DFT results

A (010) slab of Ag₂CdZn₃Ga₂S₈ [P1, no. 1] (outermost layer Zn₂S, subsurface S, from the bulk band edges) was studied in r2SCAN, where its CBM depth below vacuum equals 4.29 eV.
Within r2SCAN+rVV10, MgCd3Te4 [Amm2] is found to have an energy above the hull (EAH) of 2 meV/atom, a cohesive energy of 2.62 eV per atom, a density ρ of 5.28 g/cm^3 and an energy of formation including the spin-orbit interaction of -0.635 eV per atom.
BiNpO₄(OH)₂ [P1̄, no. 2] was studied in r2SCAN, where its nearest-neighbour bond length d(O–H) equals 0.97 Å, its nearest-neighbour bond length d(Np–O) equals 1.91 Å and its nearest-neighbour bond length d(Bi–O) equals 2.32 Å.
Within r2SCAN+rVV10, CuTaS₃ [P2₁/m, no. 11] is found to have a spin-orbit-corrected cohesive energy E_coh of 5.09 eV per atom.
Within r2SCAN, FePd3Pt2 [Cmmm] is found to have a product of resistivity and electron mean free path along the least favourable axis of 11.4 ×10⁻¹⁶ Ω m² and a spin polarization of the current of 29 %.
Li₂BeSiTe₄ [P1, no. 1] was studied in PBEsol, where its maximum first-shell bond length around beryllium equals 2.452 Å.
Mg₂NbN₃ [C2/c, no. 15] was studied in r2SCAN, where its vibrational contribution to the free energy at 50 K equals 76 meV/atom, its vibrational contribution to the free energy at 100 K equals 76 meV/atom, its vibrational contribution to the free energy at 200 K equals 70 meV/atom, its vibrational contribution to the free energy at 298 K equals 58 meV/atom, its vibrational contribution to the free energy at 600 K equals -13 meV/atom and its vibrational contribution to the free energy at 1000 K equals -162 meV/atom.
BeZn₄Se₂Te₃ [Cm, no. 8] (pressure: 2 GPa) was studied in MACE-MPA-0 (machine-learned potential), where its atomic volume equals 24.9 Å^3/atom.
Within r2SCAN, Hf₂NbVGe₂ [Immm, no. 71] is found to have an electronic density of states N(E_F) with SO coupling of 0.43 per eV per atom.
Within r2SCAN, Mo₂O₃ [R3̄c, no. 167] (ε_[112̄0] = +1.5%, uniaxial) is found to have a softest optical mode frequency at q = 0 (negative if unstable) of 236.0 cm⁻¹.
Within r2SCAN, Ta4Rh5Ga [Pmmm] is found to have an enthalpy of formation of -0.53 eV per atom.
Within r2SCAN, Rh₂Si [Pnma, no. 62] is found to have a superconducting gap Δ of 0.18 meV, a relative width of the superconducting gap distribution of 34 %, a London penetration depth λ_L of 77 nm, a SC coherence length (ξ) of 200 nm, a Sommerfeld constant γ including the electron-phonon factor (1 + λ) of 8.2 mJ/(K² mol of formula units) and a D(E_F) including both spins of 0.78 per eV per atom.